Simulation summary

Task: estimate the DFT (r2SCAN) result for WNb5Al2 in P-4m2.
Answer: volume of the conventional unit cell (Z = 1) 136.3 Å³